Calculated properties

r2SCAN+rVV10 predicts that a tetragonal Hf3Se2(001) slab (I4/mmm) (slab: large) has an adsorption energy of H by the try's functional of 0.62 eV.